Ta3In (space group P4/mmm), +2.4% biaxial strain in the (100) plane by PET-MAD-S 1.6 (machine-learned potential) -> wavenumber of the lowest-lying optical phonon at the Brillouin zone centre (negative if imaginary) 100.3 cm-1
V2SiO5 (space group I41/amd), -3% uniaxial strain along [001] by PBEsol -> wavenumber of the lowest-lying optical phonon at the Brillouin zone centre (negative if imaginary) 108.1 cm-1